First-principles data

| Compound | Space group | Case | experiment | Functional | Remark | Formation energy [eV per atom] |
|---|---|---|---|---|---|---|
| Mn₂V₂Cr₃Ru | No. 47 | - | - | PBEsol | doubtful | -0.06 |
| NiAg8 | I4/mmm | - | - | vdW-DF-cx | doubtful: it includes the strain energy of another functional's geometry | 0.09 |
| Cu2SnO3 | Imm2 | - | - | r²SCAN | - | -0.85 |
| Sr2Pd3PtSn4 | P-4m2 | - | - | r²SCAN | - | -0.77 |
| Cd2SnSiBi4 | I-42m | - | - | PBEsol | - | 0.21 |
| Zr₄IrGa | No. 97 | - | - | r²SCAN | - | -0.60 |
| calomel (HgCl) | - | - | formation enthalpy -265.4 kJ/mol for Hg2Cl2 (calomel, 298.15 K) | r2SCAN+rVV10 | - | -0.74 |
| Hf₃Ti₂S₅Se₅ | No. 8 | two-dimensional (2D) nanosheet, 1L | - | HSE06+D3(BJ) | doubtful: it includes the strain energy of another functional's geometry | -1.43 |
| Cu₃Ni₂RhO₆ | No. 12 | - | - | r2SCAN+U | - | -0.93 |
| Na2Sm2PaS6 | C2/m | - | - | r2SCAN+rVV10 | - | -2.02 |
| Cu8BeAl7O16 | R-3m | - | - | B3LYP | - | -2.26 |
| Pd4In3Sb | Cmmm | - | - | PET-OMat-S (machine-learned potential) | - | -0.29 |
| CeMgZn₂ | No. 225 | - | - | r²SCAN | - | -0.30 |
| AgTeF₆ | No. 225 | - | - | HSE06 | - | -1.77 |
| Mg₃HgS₄ | No. 65 | - | - | PBEsol | - | -1.08 |
| C8H10Mn3N8O10 | P21/c | - | - | r2SCAN+rVV10 | - | -0.75 |
| Ta₄W₅ | No. 139 | - | - | MACE-MPA-0 (machine-learned potential) | - | -0.08 |
| MgGaAlS₃Se | No. 8 | - | - | r²SCAN | - | -1.18 |
| YCr₂MoO₆ | No. 146 | - | - | r2SCAN+U | - | -2.61 |
| Li₈NpS₆ | No. 148 | - | - | r²SCAN | - | -1.59 |
| Mg₃MnO₄ | No. 139 | - | - | r²SCAN | not the ground state | -2.67 |
| ZnMn₃O₁₀ | No. 2 | - | - | r2SCAN+U+rVV10 | - | -1.37 |
| MoCoGe | No. 62 | - | - | r²SCAN | - | -0.07 |
| RbKCdCl₄ | No. 107 | - | - | r2SCAN+rVV10 | - | -1.93 |